Computed values

We ran r2SCAN+D3(BJ)-ATM on BaIO₆Rh (space group P312) and found that its conventional cell volume (Z = 1) is 136.7 Å³ and its volume per atom is 15.19 Å³.
When AsBiMg₂O₆ (space group R3) is calculated with r²SCAN, the cell volume V (hexagonal axes) is 340.1 Å³ and the number of atoms in the cell is 30.
We ran HSE06+D3 on CsAs4O6I (space group P6/mmm) and found that its cell volume V is 229.4 Å³ and its number of atoms in the cell is 12.
We ran CHGNet 0.3.0 (machine-learned potential) on chalcopyrite magnesium silicon phosphide and found that its unit cell volume is 336.6 Å³ and its number of formula units Z is 4.
We ran HSEsol on BiAl(BO3)2 (space group R-3) and found that its cell volume (hexagonal axes, Z = 3) is 298.8 Å³ and its volume per atom is 9.960 Å³.
We ran r²SCAN on MgRh₂Sc (space group Fm3̄m) and found that its conventional cell volume (Z = 4) is 249.6 Å³.
When BeCu₄S₄Te (space group R3m) is calculated with HSEsol, the unit cell volume (hexagonal axes, Z = 3) is 522.0 Å³.
We ran Stillinger-Weber (force field) on Zn5Se3Te2 (space group Imm2) and found that its conventional cell volume is 500.5 Å³, its number of atoms in the cell is 20 and its volume per atom is 25.03 Å³.
When GeSi7C8 (space group P3m1) is calculated with DFT-LDA, the unit cell volume is 166.3 Å³ and the number of formula units Z is 1.
When CaPdCl6 (space group P-31c) is calculated with r2SCAN+rVV10, the volume of the unit cell (16 atoms) is 414.9 Å³ and the volume per atom is 25.93 Å³.
When MnNb₃Ta₂ (space group R3̄m) is calculated with r²SCAN, the unit cell volume (hexagonal axes, 18 atoms) is 309.9 Å³.
When LuYZn₁₇ (space group R3m) is calculated with GGA-PBEsol, the unit cell volume (hexagonal axes) is 861.3 Å³, the number of atoms in the cell is 57 and the volume per atom is 15.11 Å³.
When HgAuTeCl (space group P21/m) is calculated with r2SCAN+rVV10, the unit cell volume (8 atoms) is 229.1 Å³.
We ran GGA-PBE on Zr (zirconium) (space group Fm3̄m) and found that its unit cell volume is 92.75 Å³, its number of atoms in the cell is 4 and its volume per atom is 23.19 Å³.
We ran HSE03 on BaSb₂SnZn (space group Cmc2₁) and found that its unit cell volume (20 atoms) is 633.4 Å³.
When CsNa₂Se₄Ta (space group I4̄2m) is calculated with HSE, the volume of the conventional unit cell (16 atoms) is 541.3 Å³ and the volume per atom is 33.83 Å³.
When Pd₂Sn₂Y (space group P4/nmm) is calculated with r²SCAN, the unit-cell volume (Z = 2) is 215.8 Å³.
We ran optB88-vdW on IrMgP (space group P6̄m2) and found that its unit cell volume is 51.07 Å³ and its number of formula units Z is 1.
When Al₅Co₆Sc (space group Cmmm) is calculated with r²SCAN, the unit-cell volume is 288.0 Å³ and the number of atoms in the cell is 24.
When AsNaZn (space group P6̄m2) is calculated with DFT-LDA, the unit cell volume (Z = 1) is 63.85 Å³.
When Se₇Sr₃Zr₂ (space group I4/mmm) is calculated with GGA-PBEsol, the volume of the unit cell is 678.3 Å³, the number of formula units Z is 2 and the volume per atom is 28.26 Å³.
We ran r2SCAN+rVV10 on Ag₃ClS (space group R3m) and found that its cell volume V (hexagonal axes, Z = 3) is 340.9 Å³ and its volume per atom is 22.73 Å³.
When CdSTe₂Zn₂ (space group Cm) is calculated with HSE, the volume of the unit cell is 332.9 Å³ and the number of formula units Z is 2.
We ran PET-MAD-S 1.6 (machine-learned potential) on Ti₅W₃ (space group Cmmm) and found that its conventional cell volume (16 atoms) is 260.4 Å³.
When monoclinic ZrO2 (space group P21/c) is calculated with r²SCAN, the unit cell volume is 141.7 Å³, the number of atoms in the cell is 12 and the volume per atom is 11.81 Å³.
When D024 TiPd3 (space group P63/mmc) is calculated with GGA-PBE, the cell volume V is 241.6 Å³, the number of atoms in the cell is 16 and the volume per atom is 15.10 Å³.
We ran GGA-PBEsol on Nb₂O₈TiW (space group Cm) and found that its unit cell volume (24 atoms) is 298.8 Å³.
When Pt₂SbTe₃ (space group P3̄m1) is calculated with DFT-LDA, the cell volume V is 282.4 Å³, the number of formula units Z is 2 and the volume per atom is 23.53 Å³.
When anti-Ruddlesden-Popper OSb₂Sr₄ is calculated with PET-OMat-S (machine-learned potential), the unit cell volume (14 atoms) is 436.1 Å³.
When PtSbTh (space group F4̄3m) is calculated with r²SCAN, the unit cell volume (12 atoms) is 316.8 Å³.
We ran r²SCAN on rocksalt indium nitride (space group Fm3̄m) and found that its unit-cell volume (8 atoms) is 101.3 Å³ and its volume per atom is 12.67 Å³.
We ran vdW-DF3-opt2 on RuY₃Zn₂ (space group P4/mmm) and found that its conventional cell volume is 126.7 Å³ and its number of formula units Z is 1.